First-principles data

Formula & Space group & Functional & Result \\
\hline
Sc3GaN & Cmcm & r²SCAN & shortest Sc–N bond length 2.23 Å; shortest Sc–Ga bond length 2.87 Å \\
Ta3AuC2 & P6_3/mmc & r²SCAN & abs. cross section per particle volume (small sphere in water, 400–700 nm) 15 μm²/μm³; abs. cross section per particle volume (small sphere in water, 700–1350 nm) 4.7 μm²/μm³ \\
TiTa2Ru & Immm & GGA-PBEsol & Hill-averaged Poisson ratio 0.298; aggregate compressional wave velocity VP 5.133 km/s; polycrystalline transverse sound velocity 2.751 km/s; Debye temperature (elastic) 363.0 K \\
LaPd2Zn & R-3m & r²SCAN & shear modulus 29.0 GPa; modulus of elasticity in tension 78.3 GPa; Poisson's ratio σ 0.35; density ρ 8.45 g cm⁻³; bulk modulus −V(∂P/∂V) 87.4 GPa; A^U 0.17 \\
LuPt2Cu3 & R3m & r²SCAN & size of the Cu NMR quadrupolar coupling CQ 23.3 MHz; highest zero-field quadrupole resonance frequency of the Cu nuclei 13.2 MHz \\
BaPd4B & Pnma & r²SCAN & a 6.141 Å; length of lattice vector b 5.639 Å; c-axis lattice parameter 12.07 Å \\
BaCaTe2 & P4/mmm & DD-r²SCANH & theoretical energy gap 2.85 eV \\
HfTiCSb & P-6m2 & r²SCAN & EFG Vzz (Hf) 9.91 ×10²¹ V/m²; ηQ(Hf) 0.00; size of the Hf NMR quadrupolar coupling CQ 807 MHz; highest zero-field quadrupole resonance frequency of the Hf nuclei 173 MHz; EFG Vzz (Ti) 1.02 ×10²¹ V/m²; ηQ(Ti) 0.00 \\